Simulation summary

| crystal | symmetry | functional | result |
|---|---|---|---|
| CoCrTi | Amm2 | r2SCAN | resistivity–mean free path product along the worst axis 22.2 ×10⁻¹⁶ Ω m²; degree of spin polarization of the current -7 % |
| IrRuAcGe2 | I-4m2 | r2SCAN | resistivity–mean free path product along the worst axis 26.7 ×10⁻¹⁶ Ω m² |
| Ga3Zr2Sc4N3 | C2/c | r2SCAN | resistivity–mean free path product along the worst axis 51.3 ×10⁻¹⁶ Ω m² |
| ZnAu2Pd | I4/mmm | r2SCAN | resistivity–mean free path product along the worst axis 12.6 ×10⁻¹⁶ Ω m² |
| Cu2Pd7Ca3 | R-3m | r2SCAN | resistivity–mean free path product along the worst axis 31.7 ×10⁻¹⁶ Ω m² |
| AuNb2Hf | P4mm | r2SCAN | resistivity–mean free path product along the worst axis 12.1 ×10⁻¹⁶ Ω m² |
| CrMnN2 | P6_3/mmc | r2SCAN | resistivity–mean free path product along the worst axis 34.9 ×10⁻¹⁶ Ω m² |
| MgSc2P2 | P4/mbm | r2SCAN | resistivity–mean free path product along the worst axis 82.2 ×10⁻¹⁶ Ω m² |
| SrCaRh2Si2 | P4mm | r2SCAN | resistivity–mean free path product along the worst axis 21.6 ×10⁻¹⁶ Ω m² |
| AlCo2Ca2C | Immm | r2SCAN | resistivity–mean free path product along the worst axis 147 ×10⁻¹⁶ Ω m² |
| Ni5As4 | C2/m | r2SCAN | resistivity–mean free path product along the worst axis 18.6 ×10⁻¹⁶ Ω m² |
| BiNiY | P6_3mc | r2SCAN | resistivity–mean free path product along the worst axis 239 ×10⁻¹⁶ Ω m² |
| Cu9CaGe4 | I4/mcm | r2SCAN | resistivity–mean free path product along the worst axis 30.5 ×10⁻¹⁶ Ω m² |
| CoFeSi2 | P2_1 | r2SCAN | resistivity–mean free path product along the worst axis 140 ×10⁻¹⁶ Ω m²; degree of spin polarization of the current 56 % |
| Hf3ZrAs2P2 | P3m1 | r2SCAN | resistivity–mean free path product along the worst axis 45.6 ×10⁻¹⁶ Ω m² |
| Co6Mn5Ge | Immm | r2SCAN | resistivity–mean free path product along the worst axis 21.4 ×10⁻¹⁶ Ω m²; degree of spin polarization of the current 100 % |
| Ca2Pd4InSi3 | P-4m2 | r2SCAN | resistivity–mean free path product along the worst axis 23.0 ×10⁻¹⁶ Ω m² |
| SnY5Ge2 | I4/mcm | r2SCAN | resistivity–mean free path product along the worst axis 47.4 ×10⁻¹⁶ Ω m²; degree of spin polarization of the current 27 % |
| Cu3MgLa2 | P-3m1 | r2SCAN | resistivity–mean free path product along the worst axis 23.1 ×10⁻¹⁶ Ω m² |
| La2IrSn3 | Cm | r2SCAN | resistivity–mean free path product along the worst axis 27.3 ×10⁻¹⁶ Ω m² |
| La6AsP2Te3 | C2/m | r²SCAN+rVV10 | resistivity–mean free path product along the worst axis 40.3 ×10⁻¹⁶ Ω m² |
| Sc4IrCu2Al | R-3m | r2SCAN | resistivity–mean free path product along the worst axis 20.9 ×10⁻¹⁶ Ω m² |
| MnLiH3 | Pmmn | r2SCAN | resistivity–mean free path product along the worst axis 132 ×10⁻¹⁶ Ω m²; degree of spin polarization of the current 4 % |
| Ag2Ba4O | I4/mmm | r2SCAN | resistivity–mean free path product along the worst axis 51.3 ×10⁻¹⁶ Ω m² |
| Au2PtPd9 | P4/mmm | r2SCAN | resistivity–mean free path product along the worst axis 9.05 ×10⁻¹⁶ Ω m²; degree of spin polarization of the current 18 % |
| MgZn2-type Re2Zr | - | r2SCAN | resistivity–mean free path product along the worst axis 12.1 ×10⁻¹⁶ Ω m² |
| ZnHf2Si2 | C2/m | r2SCAN | resistivity–mean free path product along the worst axis 45.1 ×10⁻¹⁶ Ω m² |
| Pt5TiSb | P4/mmm | r2SCAN | resistivity–mean free path product along the worst axis 16.3 ×10⁻¹⁶ Ω m² |
| Pt2Mg3 | C2/m | r2SCAN | resistivity–mean free path product along the worst axis 14.9 ×10⁻¹⁶ Ω m² |
| AuSn2Se | R-3m | r²SCAN+rVV10 | resistivity–mean free path product along the worst axis 12.1 ×10⁻¹⁶ Ω m² |
| Al3Cu3ZrSc2 | Amm2 | r2SCAN | resistivity–mean free path product along the worst axis 33.0 ×10⁻¹⁶ Ω m² |
| Ga4MnCa | Pmma | r2SCAN | resistivity–mean free path product along the worst axis 31.4 ×10⁻¹⁶ Ω m² |